DFT results

compound	space group	method	linear dichroism in O K-edge XAS [Mb]	BSE core-exciton binding energy of the first O K-edge peak [eV]
KCdZn2(BO3)2F	P-31c, trigonal	BSE on r2SCAN	2.90	-0.4